Calculated properties

Crystal; Symmetry; Case; Theory; Remark; Result
CaV2O4; C2221; -; r²SCAN+U; -; "dE_g/dP -5.7 meV/GPa; calculated band gap volume deformation potential 1.04 eV; calculated change in the smallest direct energy gap per unit volumetric strain 1.15 eV; logarithmic derivative of the magnetic moment with respect to volume 0.27; bulk modulus 183 GPa"
CaCu2Al2; I4/mmm; -; r²SCAN; -; DOS at the Fermi level 0.48 per eV per atom
La2Ir5Zn5; Pmmm; -; r²SCAN; -; "La 5d electron count per atom (filled states) 2.4; lanthanum 5d band centre (filled states only, Fermi level at zero) -3.00 eV; La 4f electron count per atom (filled states) 0.2; lanthanum 4f band centre (filled states only, Fermi level at zero) -1.95 eV; Ir 5d electron count per atom (filled states) 8.3; iridium 5d band centre (filled states only, Fermi level at zero) -2.55 eV"
ZrNbAs; Pnma; -; r²SCAN; -; compression modulus 166 GPa
Zn4TeSe3; I-42m; -; HSE06; -; calculated electronic band gap 2.24 eV
Nb5Ga2As; I4/mcm; -; r²SCAN; -; product of resistivity and electron mean free path along the least favourable axis 37.4 ×10⁻¹⁶ Ω m²
RbYbO2; R-3m; -; r²SCAN shifted to the HSE06 gap; -; "direct-transition absorption onset at α = 1 × 10⁴ cm⁻¹ 5.05 eV; calculated optical absorption onset relative to Eg 0.46 eV; direct-transition absorption onset at α = 10 × 10⁴ cm⁻¹ 5.12 eV; α_direct at λ = 589 nm 0.00 per μm; ideal solar cell efficiency for a 0.5 μm thick absorber with direct absorption only 0.0 %"
MoTeO6; R-3; Va_O center; HSE06; further charges may be stable; "charge-state transition level (2+/0) referenced to the VBM 1.71 eV; charge-state transition level (2+/0) under the CBM 1.16 eV"
perovskite CaHfS3; -; N_S center, 4c site (0.47, 0.25, 0.62), most favorable growth conditions for this defect; r²SCAN with HSE06 band edges; -; E_form (EF at midgap) 1.50 eV
HfZrCTe; P-6m2; -; r²SCAN; -; "average QTAIM atomic volume of Hf 13.4 Å³; average QTAIM atomic volume of Zr 13.7 Å³; average QTAIM atomic volume of C 15.7 Å³; average QTAIM atomic volume of Te 28.8 Å³"
C15H17ClO; P21; -; HSE06; -; "calculated Eg^dir 3.77 eV; calculated fundamental gap including spin–orbit effects 3.77 eV"
HfAuGa; F-43m; -; WC; -; directionally averaged hole effective mass (harmonic mean) 0.762 m0